First-principles data

Within PBEsol, h-yttrium manganate (P6_3cm) is found to have a μ_spin(Mn) of 3.00 μ_B. In the lab, YMnO3 (P63cm) shows an ordered moment of 3 μB (hexagonal P6_3cm, for Mn, approximate value, below Neel temperature, neutron diffraction).